DFT results

Calculations on CoNb2O6 in Pbcn with PBE yield a spin moment of Co of 2.45 μB.